We ran r2SCAN+U on CaMn(SeO4)2 (R-3) and found that its mean local plus induced spin moment per Mn atom is 5 Bohr magnetons.